compound; space group; method; result
In3PbBi; P21/m, #11; DFT-PBEsol; "unit cell volume 278.6 Å³; number of formula units Z 2"
PbLu15W7TcO48; P1, #1; r²SCANh; "unit cell volume 855.4 Å³; number of atoms in the cell 72"
HfTi2Mo2N5; R-3m, #166; PET-OMat-S (machine-learned potential); "unit cell volume (hexagonal axes) 307.4 Å³; number of formula units Z 3; volume per atom 10.25 Å³"
MgS; P3m1; DFT (r2SCAN); "volume of the conventional unit cell (Z = 5) 187.8 Å³; volume per atom 18.78 Å³"